Calculated properties

r²SCAN run on Er₂ZnSi₃ [Fmmm, no. 69] (remark: 4f moments left out) finished: net magnetic moment = 0.00 μB/formula unit
r2SCAN+rVV10 run on HfSn2S6 [P-31m] finished: magnetic moment = 0.00 μB per formula unit
r2SCAN+rVV10 run on Na₂B₃ [I4/mmm, no. 139] finished: net moment per formula unit = 0.00 μB
LAK run on CoPtCu₆ [P6̄m2, no. 187] (remark: another spin order may be lower) finished: total spin moment = 1.73 μB/formula unit